Computed values

## WZrSr2O6 (P-1)
HSE06 results
maximum absolute local magnetic moment on W (atomic-sphere integration): 0.84 Bohr magnetons

## FeNbO4 (Pnc2)
HSE06 results
maximum absolute local magnetic moment on Fe (atomic-sphere integration): 4.04 Bohr magnetons